Simulation summary

MACE-MPA-0 (machine-learned potential) gives cesium trichlorocuprate(II) in P63/mmc a unit cell volume (10 atoms) of 284.0 Å³.
DFT-PBEsol predicts that potassium calcium iodide in Pm-3m has a unit cell volume (Z = 1) of 222.5 Å³.
DFT-HSE06 gives tungsten(VI) oxide in Aea2 a unit cell volume of 1345 Å³, a number of formula units Z of 24 and a volume per atom of 14.01 Å³.
DFT-r2SCAN gives Ag2InNi3 in C2 a unit cell volume of 171.1 Å³ and a number of formula units Z of 2.